With r2SCAN, we obtain for Ti4Ru in R-3m a unit-cell volume (hexagonal axes, Z = 3) of 238.9 Å³ and a volume per atom of 15.93 Å³. Calculations on Y6Rh5Pd in Cmmm with r2SCAN yield a unit-cell volume (Z = 2) of 483.8 Å³. Calculations on Fe2Co5Si in Pbam with PET-OMat-S (machine-learned potential) yield a unit-cell volume (Z = 2) of 176.4 Å³. With r2SCAN, we obtain for Ba2Ca8ZnCd in I4/mmm a unit-cell volume of 968.4 Å³ and a number of atoms in the cell of 24. Calculations on Ga5N4Sb in Cm with PBEsol yield a unit-cell volume of 276.4 Å³ and a number of formula units Z of 2. Calculations on Cd2BeS2Te in I-4m2 with PBEsol yield a unit-cell volume (Z = 2) of 281.2 Å³. Calculations on La9Ni5O19 in Fmm2 with r²SCAN+U yield a unit-cell volume (Z = 4) of 1885 Å³. Calculations on Mg6SeS2Te3 in P31m with MACE-MPA-0+D3(BJ) (machine-learned potential) yield a unit-cell volume (12 atoms) of 338.2 Å³.